Calculated properties

With DFT (r2SCAN), we obtain for MnRhAs (P-62m, hexagonal) a field gradient Vzz (Mn) of -1.29 ×10²¹ V/m², a field gradient's asymmetry (Mn) of 0.18, a quadrupole coupling size (Mn) of 10.3 MHz, a highest NQR line (Mn) of 3.08 MHz, a field gradient Vzz (Rh) of 1.37 ×10²¹ V/m² and a field gradient's asymmetry (Rh) of 0.86.

With r²SCAN+rVV10, we obtain for C16H16N2O4Se (C2/c) a field gradient Vzz (N) of -7.29 ×10²¹ V/m², a field gradient's asymmetry (N) of 0.15, a quadrupole coupling size (N) of 3.61 MHz, a highest NQR line (N) of 2.84 MHz, a field gradient Vzz (Se) of -62.4 ×10²¹ V/m² and a field gradient's asymmetry (Se) of 0.44.

Calculations on Na4SiO4 (P-1, triclinic) with DFT (r2SCAN) yield a field gradient Vzz (Si) of -0.96 ×10²¹ V/m² and a field gradient's asymmetry (Si) of 0.46.

Calculations on CaYMg2Au4 (R-3m, rhombohedral) with DFT (r2SCAN) yield a field gradient Vzz (Ca) of 0.21 ×10²¹ V/m², a field gradient's asymmetry (Ca) of 0.00, a quadrupole coupling size (Ca) of 0.208 MHz, a highest NQR line (Ca) of 0.044 MHz, a field gradient Vzz (Y) of 0.50 ×10²¹ V/m² and a field gradient's asymmetry (Y) of 0.00.

With r²SCAN+rVV10, we obtain for LiTeO2Br (P2_1/m, monoclinic) a field gradient Vzz (Li) of 0.171 ×10²¹ V/m², a field gradient's asymmetry (Li) of 0.28, a quadrupole coupling size (Li) of 0.165 MHz, a highest NQR line (Li) of 0.084 MHz, a field gradient Vzz (Te) of -53.6 ×10²¹ V/m² and a field gradient's asymmetry (Te) of 0.32.

With r²SCAN+U, we obtain for FeSn3(PO4)6 (R3, rhombohedral) a field gradient Vzz (Fe) of 1.37 ×10²¹ V/m² and a field gradient's asymmetry (Fe) of 0.00.

Calculations on YPd3Al2 (P6_3/mmc, hexagonal) with DFT (r2SCAN) yield a field gradient Vzz (Y) of -3.44 ×10²¹ V/m², a field gradient's asymmetry (Y) of 0.00, a field gradient Vzz (Al) of 1.43 ×10²¹ V/m², a field gradient's asymmetry (Al) of 0.00, a quadrupole coupling size (Al) of 5.06 MHz and a highest NQR line (Al) of 1.52 MHz.

With DFT (r2SCAN), we obtain for La6Rh3C (P2_1/c, monoclinic) a field gradient Vzz (C) of -0.59 ×10²¹ V/m² and a field gradient's asymmetry (C) of 0.42.